DFT results

LiBiGe2P4 (I-4) by PBE => unit cell volume 377.6 Å³, number of formula units Z 2
Na3Fe2O5 (#1) by r2SCAN+U => conventional cell volume 214.8 Å³, number of atoms in the cell 20
ZnHfF6 (#225) by PBEsol => unit-cell volume 517.6 Å³, number of atoms in the cell 32
D019 Ti3Sn (P63/mmc) by r2SCAN => cell volume 142.8 Å³, number of formula units Z 2
Nb6SnWS16 (Pm) by rev-vdW-DF2 => volume of the unit cell (24 atoms) 471.9 Å³
C2H4As4 (#9) by rVV10 => unit cell volume 641.8 Å³, number of atoms in the cell 40, volume per atom 16.05 Å³
cubic CaSiO3 perovskite (#221) by HSE06 => unit cell volume (5 atoms) 45.49 Å³
ordered Ta0.8Nb0.2C (#166) by LDA => unit cell volume (hexagonal axes) 325.1 Å³, number of atoms in the cell 30, volume per atom 10.84 Å³
SrCaAu2Ga2 (#164) by BEEF-vdW => unit cell volume 146.6 Å³, number of formula units Z 1
CoNi3Cu2In2 (#69) by r2SCAN => unit cell volume (Z = 4) 419.6 Å³
BaAl2Sn2O8 (#147) by PBEsol => unit cell volume (13 atoms) 224.3 Å³, volume per atom 17.25 Å³
AlGaAs2 (#156) by PBEsol => unit cell volume 91.29 Å³, number of formula units Z 1, volume per atom 22.82 Å³
LiBaSH (#129) by MACE-MPA-0 (machine-learned potential) => unit-cell volume (8 atoms) 175.3 Å³
ScGaO3 (R3c) by MACE-MPA-0 (machine-learned potential) => volume of the conventional unit cell (hexagonal axes, 30 atoms) 328.6 Å³
Ca2Mg3Pd2 (#12) by r2SCAN+rVV10 => unit cell volume 315.4 Å³, number of atoms in the cell 14
PdPb2 (I4/mcm) by r2SCAN => unit-cell volume 283.6 Å³, number of formula units Z 4